Computed values

r2SCAN+rVV10 predicts that COSCl2 (space group P21/c) has a zz component of the C electric-field-gradient tensor in its principal axis system of -2.94 ×10²¹ V/m², an asymmetry parameter η of the C EFG tensor of 0.41, a zz component of the O electric-field-gradient tensor in its principal axis system of -11.8 ×10²¹ V/m², an asymmetry parameter η of the O EFG tensor of 0.08, a magnitude of the O quadrupole coupling constant of 7.30 MHz and a highest zero-field quadrupole resonance frequency of the O nuclei of 2.19 MHz. r²SCAN gives Ca3AgSn3 (space group C2/m) a volume of 28.0 Å³ per atom. r2SCAN+U predicts that rhombohedral MgVO2 (space group R-3m, #166) has a G-modulus of 121 GPa and a Young modulus of 295 GPa. r²SCAN gives a-Co85B10Ga5 (remark: a learned potential made the glass; some cells are partly ordered) a harmonic specific heat at 500 K of 0.437 J g⁻¹ K⁻¹ and a harmonic specific heat at 600 K of 0.443 J g⁻¹ K⁻¹. r2SCAN+rVV10 gives the (11-20) surface plane of rhombohedral MgCdSe2 (space group R3m, #160) (top layer MgCdSe2, then MgCdSe2, from the bulk band edges) a surface electron affinity χ of 4.29 eV. Hartree-Fock gives rhombohedral LiFeTi2O6 (space group R3, #146) (remark: not the ground state) a volume of 10.2 Å³ per atom. r2SCAN+SOC gives Y2CrAuC (space group P4/mmm) a carbon orbital moment m_orb for S ∥ c of -0.002 Bohr magnetons, a mL(Cr) with spins along the a direction of -0.035 Bohr magnetons and a mL(C) with spins along the a direction of -0.001 Bohr magnetons. r²SCAN predicts that monoclinic NaS3 (sodium hexasulfide) (space group P21/c, #14) has an energy above hull (E_hull) of 2 meV atom⁻¹, an atomization energy per atom of 3.02 eV atom⁻¹ and a density of 2.03 g/cm³.